Calculated properties

Task: estimate the r2SCAN result for Al2Se3 (Cc).
Answer: lattice thermal conductivity in its best direction at 300 K by the Boltzmann equation in r2SCAN 6.98 W/(m K)